Simulation summary

GaS (P-6m2); DFT-LDA; volume of the conventional unit cell (Z = 4) 164.2 Å³
Pb4SeTe3 (P3m1); GGA-PBE; volume of the conventional unit cell (8 atoms) 338.8 Å³
ZnPd2In (Fm-3m); GGA-PBEsol; volume of the conventional unit cell 248.1 Å³; number of atoms in the cell 16; volume per atom 15.51 Å³
ZrAu (Pmma); r²SCAN; volume of the conventional unit cell (Z = 2) 77.96 Å³
C19H11NO2RuS (P-1); r²SCAN+rVV10; volume of the conventional unit cell 758.1 Å³; number of atoms in the cell 70
CaMg5Ge2O2 (Imm2); r²SCAN; volume of the conventional unit cell (Z = 2) 317.6 Å³
In6P4SbAs (C222); GGA-PBEsol; volume of the conventional unit cell (24 atoms) 653.6 Å³
Li3La (Pm-3m); GGA-PBE; volume of the conventional unit cell 108.7 Å³; number of formula units Z 1
CsY16Ni14Bi14Te4 (Pm); r²SCAN+rVV10; volume of the conventional unit cell 1242 Å³; number of formula units Z 1; volume per atom 25.35 Å³
InBP2 (P-3m1); r²SCAN; volume of the conventional unit cell (8 atoms) 138.0 Å³; volume per atom 17.25 Å³
Ta2S5 (Pbam); MACE-MPA-0 (machine-learned potential); volume of the conventional unit cell (Z = 2) 354.1 Å³; volume per atom 25.29 Å³
TiHfCr (Imma); MACE-MPA-0 (machine-learned potential); volume of the conventional unit cell 200.4 Å³; number of formula units Z 4
Fe6Co2PtNi3 (Pm); GGA-PBE; volume of the conventional unit cell (Z = 1) 141.5 Å³
Ca2Ti3O8 (R-3m); PBE0; volume of the conventional unit cell (hexagonal axes) 480.1 Å³; number of atoms in the cell 39
Te (Pm-3m); r²SCAN+rVV10; volume of the conventional unit cell (1 atom) 31.89 Å³
ScSbO3 (R3m); HSE; volume of the conventional unit cell (hexagonal axes) 222.2 Å³; number of formula units Z 3; volume per atom 14.81 Å³
KZn2AlO4 (I-42m); DFT-LDA; volume of the conventional unit cell (16 atoms) 189.6 Å³; volume per atom 11.85 Å³
Hf2Si3Ge (Amm2); GGA-PBEsol; volume of the conventional unit cell 195.2 Å³; number of formula units Z 2
HfRu4Zn2Ge (P4/mmm); PET-OMat-S (machine-learned potential); volume of the conventional unit cell 116.7 Å³; number of atoms in the cell 8; volume per atom 14.58 Å³
monoclinic PbCrO4; GGA-PBE; volume of the conventional unit cell (Z = 4) 374.6 Å³
BaSr5Mg2Ag4 (I4/mmm); r²SCAN; volume of the conventional unit cell (24 atoms) 784.7 Å³
BaSrSi4 (I-4m2); r²SCAN; volume of the conventional unit cell 291.1 Å³; number of atoms in the cell 12
PtAg24Sn7 (Imm2); r²SCAN; volume of the conventional unit cell 1186 Å³; number of atoms in the cell 64
Rb2FeNpO6 (Fm-3m); r²SCAN+U; volume of the conventional unit cell (40 atoms) 554.0 Å³